r²SCAN+rVV10 predicts that C12H12N8NiO in P-1 has an average volume per atom of 10.4 Å³/atom.
DFT-PBEsol predicts that BaRaPd2O6 in P3m1 has an average volume per atom of 15.2 Å³/atom.
DFT-r2SCAN predicts that GaPtFeTi in F-43m has an average volume per atom of 14.0 Å³/atom.
DFT-r2SCAN predicts that ZrMgO3 in R3c has an average volume per atom of 11.5 Å³/atom.
MACE-MPA-0 (machine-learned potential) gives AgNaK2O2 in P-4m2 an average volume per atom of 17.9 Å³/atom.
r²SCAN+rVV10 gives Mg3Ni6V2Ta in Cmmm an average volume per atom of 12.9 Å³/atom.
PET-OMat-S (machine-learned potential) gives NbHfCGe in P-3m1 an average volume per atom of 15.2 Å³/atom.
DFT-r2SCAN predicts that HgTl3O4 in Pm-3m has an average volume per atom of 15.7 Å³/atom.
SevenNet-l3i5 (machine-learned potential) gives LaFeAl4Ge2 in R-3m an average volume per atom of 20.1 Å³/atom.
PET-OMat-S (machine-learned potential) predicts that Bi2HgAgAs2 in Pm has an average volume per atom of 27.0 Å³/atom.
DFT-r2SCAN predicts that NbHf3CN2 in I4mm has an average volume per atom of 13.2 Å³/atom.
DFT-r2SCAN gives Co3Er2Ge5 in C2/c an average volume per atom of 15.8 Å³/atom.
DFT-PBEsol predicts that SnAg2GeBr6 in R3 (uniaxial [0001] strain of -1.5%) has an average volume per atom of 28.8 Å³/atom.
DFT-r2SCAN gives BiKO3 in R-3 an average volume per atom of 17.1 Å³/atom.
DFT-HSE06 gives ordered MoAs0.4P0.6 in P-6m2 an average volume per atom of 14.7 Å³/atom.
DFT-r2SCAN gives MgPt7 in Fm-3m an average volume per atom of 15.2 Å³/atom.
DFT-r2SCAN predicts that NiMn3Zr2 in P6_3/mmc has an average volume per atom of 16.1 Å³/atom.
MACE-MPA-0 (machine-learned potential) gives Ag2Lu2Se3S in Cm (external pressure of 2 GPa) an average volume per atom of 23.8 Å³/atom.
CHGNet 0.3.0 (machine-learned potential) gives Sr2MoRhO6 in R-3 an average volume per atom of 12.8 Å³/atom.
r²SCAN+rVV10 predicts that TcRb2Br5F in I4mm has an average volume per atom of 30.1 Å³/atom.
DFT-r2SCAN predicts that Tl2FrF7 in Cmmm has an average volume per atom of 17.7 Å³/atom.
DFT-r2SCAN gives CaSi in Cmcm an average volume per atom of 23.8 Å³/atom.
DFT-PBEsol gives Sn2InCuO6 in R3 (uniaxial [0001] strain of -4.5%) an average volume per atom of 12.0 Å³/atom.
DFT-r2SCAN predicts that LaAuGa5 in P4/mmm has an average volume per atom of 20.6 Å³/atom.